Computed values

When an Al2TeSe4(100) slab (space group I4/m, #87) (2 Se termination above Al2Te, from the bulk band edges) is calculated with r²SCAN+rVV10, the VBM depth below vacuum is 6.2 eV.
When Ge9C (space group R3m) is calculated with r²SCAN+rVV10+SOC, the D(E) averaged from about 0.2 eV below to about 0.2 eV above E_F is 0.064 states/eV per atom.
We ran DFT (r2SCAN) on a Ba6ZrO8(110) slab (space group Fm-3m, #225) (a half layer of Ba termination above 2 O) and found that its outward shift δz of outer Ba atoms with respect to mid-slab is -0.18 Å.
We ran DFT (r2SCAN) on PdPt2Te4 (space group C2/m, #12) and found that its elastic modulus c46 is -2.4 GPa.